Simulation summary

Formula & Symmetry & Functional & Remark & Result \\
\hline
amorphous MgO0.61N0.26 on GaN & - & r²SCAN with hybrid band edges & a learned potential made the glass & hole barrier 0.145 eV \\
Ag4ZnGa3 & Immm, orthorhombic & r2SCAN meta-GGA & - & resistivity times mean free path along worst axis 13.3 ×10⁻¹⁶ Ω m² \\